Simulation summary

RhTc$_2$O$_6$ (#162)
functional: r2SCAN meta-GGA
energy of formation: -1.4 eV per atom

stannite Cu$_2$HgSiTe$_4$
functional: r²SCAN+rVV10
energy of formation: -0.1 eV per atom

PaUO$_4$ (#141)
functional: r²SCAN+U
energy of formation: -3.8 eV per atom

ZrF4 (C2/c)
functional: r2SCAN meta-GGA
energy of formation: -4.0 eV per atom
experimental value: formation enthalpy = -1911.3 kJ/mol (monoclinic, 298 K)